First-principles data

Within r²SCAN, orthorhombic Cu2Ge4La3Ru2 (space group Immm, no. 71) is found to have a cell volume (Z = 2) of 451.2 Å³.
Within PBE+D3(BJ), SnS2 (space group I-42d) is found to have a cell volume of 316.0 Å³, a number of formula units Z of 4 and a volume per atom of 26.34 Å³.
InSbSe3 (space group P21/m) was studied in r2SCAN+rVV10, where its cell volume (Z = 2) equals 265.9 Å³.
Nb3WO8 (space group C2/m) was studied in MACE-MPA-0 (machine-learned potential) (remark: doubtful: it relaxed to a cell whose proportions differ from the given one's by over 8%), where its cell volume equals 299.3 Å³, its number of formula units Z equals 2 and its volume per atom equals 12.47 Å³.
MgHg7S2Te6 (space group Pm) was studied in PET-OMat-S (machine-learned potential), where its cell volume equals 553.8 Å³ and its number of formula units Z equals 1.
monoclinic N3WY (space group C2/c, no. 15) was studied in PET-MAD-S 1.6 (machine-learned potential), where its cell volume equals 602.8 Å³, its number of atoms in the cell equals 40 and its volume per atom equals 15.07 Å³.
Within HSE06+D3, Tl2CuNiFeS4 (space group P4222) is found to have a cell volume (18 atoms) of 396.7 Å³.
Within GGA-PBEsol, rhombohedral AgGaMg2 (space group R3m, no. 160) is found to have a cell volume (hexagonal axes) of 222.5 Å³ and a number of atoms in the cell of 12.
Within GGA-PBEsol, monoclinic CoMn2Pd8 (space group C2/m, no. 12) is found to have a cell volume of 309.3 Å³ and a number of formula units Z of 2.
NaPtSb (space group P63mc) was studied in r2SCAN+rVV10, where its cell volume (Z = 2) equals 118.3 Å³ and its volume per atom equals 19.72 Å³.
cubic Ta3Zn (space group Pm-3n, no. 223) was studied in r²SCAN, where its cell volume (Z = 2) equals 136.5 Å³ and its volume per atom equals 17.06 Å³.
Within PBE+D3, luzonite-type As4Ga3In is found to have a cell volume (8 atoms) of 198.2 Å³.
TiNb4Mo5 (space group P4/mmm) was studied in r²SCAN, where its cell volume equals 165.1 Å³ and its number of atoms in the cell equals 10.
Cr3S4-type FeS4Ti2 (space group C2/m, no. 12) was studied in GGA-PBE, where its cell volume equals 228.2 Å³ and its number of formula units Z equals 2.
cubic Ga7Hf (space group Fm-3m, no. 225) was studied in r2SCAN+SOC, where its cell volume equals 555.9 Å³ and its number of formula units Z equals 4.
orthorhombic CNb2Si (space group Imm2, no. 44) was studied in PET-MAD-S 1.6 (machine-learned potential), where its cell volume equals 105.7 Å³ and its number of atoms in the cell equals 8.
Within r2SCAN+rVV10, orthorhombic BiIrSe (space group Pca21, no. 29) is found to have a cell volume of 252.6 Å³ and a number of atoms in the cell of 12.
Within optB86b-vdW, orthorhombic O6SnSr2Ti (space group Pmm2, no. 25) is found to have a cell volume (10 atoms) of 128.6 Å³.
perovskite dysprosium cobaltate was studied in PBE+U, where its cell volume equals 209.2 Å³ and its number of formula units Z equals 4.
Within rVV10, monoclinic Hg4Se3Te (space group Pm, no. 6) is found to have a cell volume of 242.2 Å³ and a number of atoms in the cell of 8.
Within r²SCAN, VMo2C2 (space group R-3m) is found to have a cell volume (hexagonal axes, Z = 3) of 165.3 Å³.
orthorhombic GePt2Sm (space group Pnma, no. 62) was studied in LDA, where its cell volume (Z = 4) equals 286.4 Å³ and its volume per atom equals 17.90 Å³.
orthorhombic C4HfNbTi2 (space group Cmmm, no. 65) was studied in optB88-vdW, where its cell volume (Z = 2) equals 177.9 Å³.
Within r2SCAN+rVV10, Ba4Pd (space group C2/c) is found to have a cell volume of 1070 Å³ and a number of atoms in the cell of 20.